CsRb2PuF6 (P21/c) by r2SCAN+U -> theoretical band-gap energy 2.14 eV
SrPdSn3 (Fmm2) by PBEsol -> theoretical band-gap energy 0.00 eV